First-principles data

Within r²SCAN, MgAu3 (space group Pm-3m) is found to have a volume of the unit cell of 69.20 Å³ and a number of formula units Z of 1.